Task: estimate the HISS result for Zn6CuV (P4/mmm, no. 123).
Answer: unit-cell volume 110.0 Å³, number of atoms in the cell 8 and volume per atom 13.75 Å³